Calculated properties

crystal; symmetry; case; theory; remark; result; experimental value
TaTiLaO6; C2; -; DFT (r2SCAN); -; static dielectric constant 25.6; TaTiLaO6 (aeschynite, Pnma): static permittivity 24.4 (ceramic, at microwave frequency)
HfSiO4; I41/amd; Si on Hf's site next to Y on Hf's site; hybrid DFT (HSE06); -; "ε(0/1-) − Ev 1.13 eV; Ec − ε(0/1-) 6.11 eV; ε(1-/2-) − Ev 5.24 eV; Ec − ε(1-/2-) 2.00 eV; ε(2-/3-) − Ev 5.85 eV; Ec − ε(2-/3-) 1.39 eV"; -
hexagonal Ba4Ta2O9(0001)/rhombohedral Ca2Pt3O8(0001); -; -; r2SCAN+rVV10 with HSE06 band edges; -; "VBO (Ba4Ta2O9 − Ca2Pt3O8) -1.10 eV; CBO (Ba4Ta2O9 − Ca2Pt3O8) 1.53 eV"; -
GaCoCr; I4mm; -; DFT-PBEsol; -; magnetic moment per atom 0.05 μ_B/atom; -
Fm-3m Co2MnAl(110) on P21/m ZrTe3(001); -; -; r2SCAN+rVV10; -; "W_sep 1.75 J/m2; minimum atom–atom distance between film and substrate 2.49 Å; ΔΦ (Co2MnAl relative to ZrTe3) -0.153 eV"; -
InFeNb2; P4/mmm; -; DFT (r2SCAN); -; "shear modulus 66.8 GPa; Young's modulus (Y) 174 GPa; lateral contraction ratio ν 0.30; crystal density 8.66 g/cm^3; bulk modulus B 147 GPa; Ranganathan–Ostoja-Starzewski anisotropy index 0.62"; -
SrNbSi2O7; C2; -; DFT (r2SCAN); -; "spin splitting between the valence band edges 3.33 eV; CBM offset between the two spin channels 0.49 eV"; -
CdS; C2; -; HSEsol; -; theoretical E_gap 1.47 eV; CdS (hexagonal (greenockite)): band gap 2.42 eV (direct)
PtCo4Sc5; P4/mmm; -; DFT (r2SCAN); -; "imaginary part of the dielectric constant due to interband transitions at 0.5 eV 23; imaginary part of the dielectric constant due to interband transitions at 0.75 eV 23; imaginary part of the dielectric constant due to interband transitions at 1 eV 23; imaginary part of the dielectric constant due to interband transitions at 1.25 eV 17; imaginary part of the dielectric constant due to interband transitions at 1.5 eV 14; imaginary part of the dielectric constant due to interband transitions at 2 eV 15"; -
Al4Pd4Ca3; I-43m; -; DFT (r2SCAN); -; "mean Bader atomic volume of calcium 15.3 Å^3; mean Bader atomic volume of palladium 35.9 Å^3; mean Bader atomic volume of aluminum 10.0 Å^3"; -
FeCaF6; P-1; -; r2SCAN+U; -; site-resolved magnetic moment (Fe) 3.29 Bohr magnetons; -
In3SbS6; P21/m; -; r2SCAN+rVV10; -; "number of electrons in occupied 3p states per S atom 4.6; occupied S 3p band centre relative to the VBM -2.36 eV"; -
junction between β-(Al0.75Ga0.25)2O3 and β-AlGaO3, (010) orientation, at the in-plane lattice constant of β-AlGaO3; -; -; a dielectric-dependent hybrid+SOC; -; "CBO (β-AlGaO3 − β-(Al0.75Ga0.25)2O3) -0.406 eV; theoretical Eg(β-(Al0.75Ga0.25)2O3) 6.93 eV; theoretical Eg(β-AlGaO3) 6.41 eV"; -
MnPbH2Cl8; C2/m; -; r2SCAN+U+rVV10 shifted to the HSE06 gap; -; "theoretical absorption onset energy minus bandgap 0.02 eV; E_onset (direct absorption, α = 10/μm) 2.59 eV; α at 589 nm (direct transitions only) 1.3 per μm; theoretical maximum power conversion efficiency of a 0.5 μm thick solar cell from direct absorption 24.3 %"; -
NaLiMn2Br6; R3; -; r2SCAN+U+rVV10; -; "nearest-neighbour Mn–Br distance 2.66 Å; nearest-neighbour Li–Br distance 2.70 Å; nearest-neighbour Na–Br distance 2.81 Å"; -
PdNa2Cl5; Cmcm; -; r2SCAN+rVV10; -; mean atomic volume 25.0 Å^3/atom; -
MgAl2O4 (magnesium aluminate); R3m; -; DFT (r2SCAN); -; hole effective mass in the ab plane 4.5 m_0; -
GaOsSc2; P4/mmm; -; DFT (r2SCAN); -; "unscreened plasma frequency 4.52 eV; vF,rms 6.33 ×10⁵ m/s; λ × ρ0 16.2 ×10⁻¹⁶ Ω m²; minimum plasma frequency 4.11 eV; maximum Drude plasma frequency 5.25 eV; resistivity scaling figure of merit ρλ for the best axis 12.8 ×10⁻¹⁶ Ω m²"; -
BiAgCaSr; F-43m; -; PET-OMAD-S (machine-learned potential); -; bulk modulus B 36 GPa; -
LuNi2B2C (lutetium nickel borocarbide); I4/mmm; +0.5% strain applied along the [001] axis; DFT (r2SCAN); -; "ρ0λ along c 9.367 10⁻¹⁶ Ω m²; E_strain 0.196 meV atom⁻¹; σ_uniaxial (tensile > 0) 1.386 GPa"; -
RbCo2SnCl8; R-3; -; r2SCAN+U+rVV10; -; "VB effective density of states at 300 K 5.5e+20 cm⁻³; splitting between the top valence band and the next same-spin band 1.01 eV; absolute energy difference between the majority- and minority-spin VBMs 1.13 eV"; -
InSiCN; P3m1; -; DFT (r2SCAN); -; formation energy per atom -0.20 eV/atom; -
Al2AuAgTe4; I-4; evaluated at temperature T = 300 K; r2SCAN+rVV10; -; "lattice contribution to the thermal conductivity along a within one grain of size 100 nm 0.41 W m⁻¹ K⁻¹; intragrain lattice thermal conductivity along b for a grain size of 100 nm 0.41 W m⁻¹ K⁻¹; lattice thermal conductivity along the c axis within a single 100 nm grain 0.34 W m⁻¹ K⁻¹"; -
α-CoC2O4·2H2O; -; -; r2SCAN+U+rVV10; -; "phonon free energy at 50 K 170 meV atom⁻¹; phonon free energy at 100 K 169 meV atom⁻¹; phonon free energy at 200 K 162 meV atom⁻¹; phonon free energy at 298 K 151 meV atom⁻¹; phonon free energy at 600 K 91 meV atom⁻¹; phonon free energy at 1000 K -31 meV atom⁻¹"; -
AlGaMnO4; Cmcm; -; r2SCAN+U; -; "root-mean-square displacement of manganese atoms along a at 298 K 0.081 Å; square root of the b-axis mean-square displacement of Mn at 298 K 0.075 Å; Mn c-axis RMS displacement at 298 K 0.076 Å; root-mean-square displacement of gallium atoms along a at 298 K 0.082 Å; square root of the b-axis mean-square displacement of Ga at 298 K 0.065 Å; Ga c-axis RMS displacement at 298 K 0.073 Å"; -
La3SiSb; Cmmm; -; r2SCAN+rVV10; -; "intensity reflection coefficient at 450 nm 46 %; intensity reflection coefficient at 550 nm 49 %; intensity reflection coefficient at 633 nm 48 %; intensity reflection coefficient at 650 nm 48 %"; -
InAgSSe; I212121; -; DFT (r2SCAN); -; mean atomic volume 26.2 Å^3/atom; -
Pmmn Ag3Sn(001) on I4/mmm TiAl3(101); -; -; r2SCAN+rVV10; -; "W_sep 2.37 J/m2; minimum atom–atom distance between film and substrate 2.64 Å; ΔΦ (Ag3Sn relative to TiAl3) 0.03 eV"; -
Li2KSb; R3m; -; DFT-PBEsol; without LO-TO splitting; maximum zone-center phonon frequency (no LO-TO splitting) 396 1/cm; -
ScAgSrTe2Se; Cmcm; -; r2SCAN+rVV10; -; "average QTAIM charge of Ag 0.08 e; average QTAIM charge of Sr 1.50 e; average QTAIM charge of Sc 1.74 e; average QTAIM charge of Te -1.09 e; average QTAIM charge of Se -1.13 e"; -
Al4GaAu3La2; P-4m2; -; DFT (r2SCAN); -; room-temperature resistivity 20.0 micro-ohm cm; -
(001) V2O5H2 surface; C2/m; H termination above O, from the bulk band edges; r2SCAN+U+rVV10; -; surface ionisation energy 4.66 eV; -